Simulation summary

[DFT-PBEsol] InGaAl2N3P [Pm]: mean distance from the P site to its 4 nearest neighbours = 2.312 Å